Computed values

## LaFeCoC2 (space group I-4m2)
DFT (r2SCAN) results
critical temperature Tc (Coulomb pseudopotential μ* = 0.10): 0.00 K
critical temperature Tc (Coulomb pseudopotential μ* = 0.16): 0.00 K

## anorthite (CaAl2Si2O8) (space group P-1), fluorine-on-oxygen substitution, site 2i at 0.01 0.07 0.33
r2SCAN with HSE06 band edges results
(1+/1−) charge transition level above the VBM: 4.74 eV
(1+/1−) charge transition level below the CBM: 1.98 eV

## Ga2As2Se3Te3 (space group P2/m), +1% uniaxial strain along [010]
DFT-PBEsol results
electronic density of states near the Fermi level (within about 0.2 eV): 0.296 states/eV per atom

## Er3NiGaS7 (space group P63)
DFT (r2SCAN) results
average on-site force constant of Er: 120 N/m
average on-site force constant of Ni: 92 N/m
average on-site force constant of Ga: 205 N/m
average on-site force constant of S: 129 N/m

## CuScZrS4 (space group Imma), at 300 K
DFT (r2SCAN) results
size of cubic forces relative to harmonic forces in per cent for classical thermal motion: 20
four-phonon share of heat-carrying phonon scattering in per cent: 7
tunnelling contribution as a percentage of thermal conductivity: 5

## ZrTiIr2 (space group P4/mmm)
DFT (r2SCAN) results
theoretical Eg^SOC: 0.00 eV

## BaAl2ZrO6 (space group R32)
PBE0@PBE results
theoretical smallest direct gap: 5.697 eV

## stack of two LiPH2O2 monolayers
r2SCAN+rVV10 results
remark: this method failed a lab check: normal stiffness
perpendicular interlayer spring constant per unit area (k⊥): 30.5 GPa/nm

## rock-salt BaSe (space group Fm-3m)
DFT (LDA) results
C33: 104 GPa
C44: 15.6 GPa
C66: 15.6 GPa

## SrGeN (space group P4/nmm)
DFT (r2SCAN) results
mean atoms-in-molecules (AIM) charge on Sr: 1.46 e
mean atoms-in-molecules (AIM) charge on Ge: 0.28 e
mean atoms-in-molecules (AIM) charge on N: -1.74 e

## NpTa4O12 (space group I4/mmm)
r2SCAN shifted to the HSE06 gap results
n⊥c (λ = 589 nm): 2.07
index of refraction along c at a wavelength of 589 nm: 2.24

## Ba2YInS5 (space group Cmc21)
r2SCAN+rVV10 and r2SCAN results
peak center of the strongest Raman line: 341 1/cm
area percentage of the strongest Raman peak: 14
Raman efficiency dS/dΩ of the most intense line: 360 ×10⁻⁹ per cm per sr
Raman scattering efficiency integrated over the whole spectrum: 2500 ×10⁻⁹ per cm per sr
Tr(ε∞)/3: 5.34

## TaPdPt (space group Ama2)
DFT (r2SCAN) results
450 nm reflectance: 51 %
550 nm reflectance: 49 %
633 nm reflectance: 46 %
650 nm reflectance: 45 %

## SrHOCl (space group P63mc), (11-20)-oriented surface, 10.3 Å film
AM05 results
conduction band minimum below the vacuum level: 0.80 eV

## ScHfFe4 (space group F-43m)
r2SCAN with spin–orbit coupling results
spin magnetisation: 0.94 T

## Mo2NiRh (space group Pmmn)
DFT (r2SCAN) results
lightness (L*): 83
CIE a*: -1
b*: -1
CIELAB chroma C*: 1

## LaFeO2(O2) (space group P-1)
r2SCAN+U results
elastic stiffness constant C24: -6.1 GPa
elastic stiffness constant C25: 7.5 GPa
elastic stiffness constant C26: 2.5 GPa
elastic stiffness constant C34: -28.3 GPa
elastic stiffness constant C35: 19.7 GPa
elastic stiffness constant C36: 3.0 GPa

## B19 MoPt
DFT (r2SCAN) results
magnetic moment per atom: 0.00 Bohr magnetons per atom

## Cs2Sn2Te5 (space group C2/c)
r2SCAN+rVV10 results
magnetic moment per atom: 0.00 Bohr magnetons per atom

## LaGaOS2 (space group Pca21)
DFT (r2SCAN) results
bulk elastic modulus: 61 GPa

## Ag2BeSnS4 (space group I-4), (1 0 0)-oriented surface, S termination above S, from the bulk band edges
DFT (r2SCAN) results
surface ionization energy: 6.77 eV

## TiCoSn (space group Pnma), Zn substituting for Sn, 1 in 8
PET-OMAD-S (machine-learned potential) results
substitution energy E_sub: 0.94 eV

## PtGe2Te2Se2 (space group C2/m), electrons
HSE06 with spin–orbit coupling results
maximum PF/τ at 300 K with a Seebeck coefficient of at least 100 μV/K in magnitude: 8.7 ×10¹⁰ W/(m K² s)
maximum PF/τ at 600 K with a Seebeck coefficient of at least 100 μV/K in magnitude: 35 ×10¹⁰ W/(m K² s)

## NiSi electrode on a-Al2O3
DFT (r2SCAN) results
remark: a learned potential made the glass
work function of the separated electrode: 4.702 eV
work of separation with slabs frozen at the interface geometry: 0.907 J/m²

## SrGa (space group Cmcm)
DFT (r2SCAN) results
lightness (L*): 74
CIE a*: 1
b*: 6
CIELAB chroma C*: 6

## CaBi2 (space group Cmcm)
r2SCAN+rVV10 results
dν/dP of the highest-wavenumber mode: 7.4 cm-1/GPa
Grüneisen parameter γi of the highest-wavenumber mode: 1.82
lowest mode gamma of vibrations at 50 cm-1 or higher: 1.0
bulk modulus B: 43 GPa

## TiNi2Ga5 (space group I4/mmm)
DFT (r2SCAN) results
elastic stiffness constant C11: 228 GPa
elastic stiffness constant C12: 68.7 GPa
elastic stiffness constant C13: 92.5 GPa
elastic stiffness constant C33: 223 GPa
elastic stiffness constant C44: 74.0 GPa
elastic stiffness constant C66: 68.3 GPa

## CuAlCr4Te8 (space group F-43m)
r2SCAN+rVV10 results
F_vib(50 K): 28 meV atom⁻¹
F_vib(100 K): 23 meV atom⁻¹
F_vib(200 K): 2 meV atom⁻¹
F_vib(298 K): -31 meV atom⁻¹
F_vib(600 K): -174 meV atom⁻¹
F_vib(1000 K): -423 meV atom⁻¹

## VClF (space group C2/m)
r2SCAN+U+rVV10 shifted to the HSE06 gap results
refractive index n at 589 nm for polarisation normal to (100): 1.75
refractive index for 589 nm light polarised parallel to the b-axis: 1.79
index of refraction along c at a wavelength of 589 nm: 1.82

## Bi2Se3 (space group C2/m), fluorine-on-selenium substitution, site 4i at 0.43 0 0.14
hybrid DFT (HSE06) results
(1+/0) charge transition level above the VBM: 0.84 eV
(1+/0) charge transition level below the CBM: 0.00 eV

## SrEuMg2Bi4 (space group Cmcm)
DFT-PBEsol results
ΔHf: -0.62 eV atom⁻¹

## SrCr2O7 (space group P42/nmc)
hybrid DFT (HSE06) results
theoretical direct gap Eg^dir: 3.95 eV
theoretical Eg^SOC: 3.92 eV